[r²SCAN] (101̄1)-oriented Y₁₀In₃Sn₃ surface in P6̄2m, No. 189, outermost layer Y, subsurface Y and Sn: work function = 3.1 eV
[r2SCAN+rVV10 and r2SCAN] Na₂HPO₃·5H₂O in Pmn2₁, No. 31: electron Frohlich coupling = 3.60, electron polaron binding = 231 meV, electron polaron mass = 1.8 m_e, mean longitudinal polar phonon = 61 meV
[r²SCAN] MnFeP2 in Pmc21: field gradient Vzz (Mn) = 2.30 ×10²¹ V/m², field gradient's asymmetry (Mn) = 0.92, quadrupole coupling size (Mn) = 18.4 MHz, highest NQR line (Mn) = 4.93 MHz, field gradient Vzz (Fe) = -5.37 ×10²¹ V/m², field gradient's asymmetry (Fe) = 0.66
[r2SCAN with HSE06 band edges] sulvanite copper niobium sulfide in P4̄3m, No. 215, niobium vacancy (V_Nb), in the growth that favours it most: formation energy with Fermi level at valence band top (charge -2) = 5.21 eV, formation energy with Fermi level at valence band top (charge -3) = 8.21 eV, formation energy with Fermi level at valence band top (charge -4) = 11.13 eV